Computed values

In₃NbRh₄ in I4/mmm by r2SCAN → optical absorption per unit volume of a small spherical particle in water between 400 and 700 nm 9.5 μm²/μm³, optical absorption per unit volume of a small spherical particle in water between 700 and 1350 nm 3.6 μm²/μm³
CuIn2S4 in Fd-3m by r2SCAN → optical absorption per unit volume of a small spherical particle in water between 400 and 700 nm 3.2 μm²/μm³, optical absorption per unit volume of a small spherical particle in water between 700 and 1350 nm 20 μm²/μm³